Formula	Space group	System	Theory	Result
Mo$_{4}$CoNb	Cmm2	biaxial ε$_{∥}$ = +0.8%, (001) plane	MS0	computed VBM–CBM gap 0.0 eV
ZnCuYAs2	P3m1	electrons	HSE06 with spin–orbit coupling	Seebeck coefficient α for a doping density of 1e+18/cm³ at 900 K 2 μV K⁻¹; Seebeck coefficient α for a doping density of 1e+19/cm³ at 900 K -222 μV K⁻¹; Seebeck coefficient α for a doping density of 1e+20/cm³ at 900 K -294 μV K⁻¹; Seebeck coefficient α for a doping density of 1e+21/cm³ at 900 K -137 μV K⁻¹